First-principles data

vdW-DF-cx run on YGeBi (Cmcm, no. 63) (remark: doubtful: it includes the strain energy of another functional's geometry) finished: energy of formation = -0.65 eV per atom
r2SCAN meta-GGA run on Ag2SnV3S6 (P-62m) finished: energy of formation = -0.77 eV per atom
r2SCAN meta-GGA run on TaSbRh₆ (P4/mmm, no. 123), 2 + 2 superlattice finished: energy of formation = -0.47 eV per atom
r²SCAN+U run on NiVO4 (C2/c) finished: energy of formation = -1.70 eV per atom